DFT results

| crystal | space group | theory | total magnetic moment per atom [μB per atom] |
|---|---|---|---|
| K₄Y₃MnTe₈ | R3̄m, no. 166 | r2SCAN+rVV10 | 0.25 |